MnMo(100) slab [Cmme, No. 67] by r2SCAN => specific surface energy 2.40 J m⁻²
Al4Au3Th2Si2(021) slab [Cmmm, No. 65] by r2SCAN => specific surface energy 1.59 J m⁻²
In3ZrMg2(151) slab [Cmmm, No. 65] by r2SCAN => specific surface energy 0.91 J m⁻²
Cd4Ca3Sr4Sb4Te5(10-17) slab [R-3m, No. 166] by r2SCAN+rVV10 (remark: perhaps lowered by a distortion) => specific surface energy 0.72 J m⁻²
AlAs(601) slab [Pbam, No. 55] by r2SCAN => specific surface energy 0.73 J m⁻²
tetragonal InTe(310) slab by r2SCAN+rVV10 => specific surface energy 0.35 J m⁻²
Cs3AsTe3 [P21/m], (100) surface by r2SCAN+rVV10 => specific surface energy 0.21 J m⁻²
Pt8Ti(100) slab [I4/mmm, No. 139], film thickness 12.4 Å by MEAM (force field) => specific surface energy 2.27 J m⁻²
RuNbP(001) slab [Pnma, No. 62], top layer Nb, then P by r2SCAN => specific surface energy 2.74 J m⁻²
BeSO4 [I-4], (112) surface by r2SCAN => specific surface energy 0.61 J m⁻²
Dy2BC(40-1) slab [C2/m, No. 12] by r2SCAN => specific surface energy 1.36 J m⁻²
Ta14NbRh [Cmmm], (110) surface by r2SCAN => specific surface energy 2.83 J m⁻²
Ta4TlLi4Cs7O16(010) slab [P1, No. 1] by r2SCAN => specific surface energy 0.15 J m⁻²
BeGe4Te5 [P3m1], (01-12) surface by r2SCAN+rVV10 => specific surface energy 0.45 J m⁻²
Mn4WN5 [I-4], (312) surface by r2SCAN => specific surface energy 1.64 J m⁻²
KVCl6 [I-4], (101) surface by r2SCAN+rVV10 (remark: may be polar) => specific surface energy 0.17 J m⁻²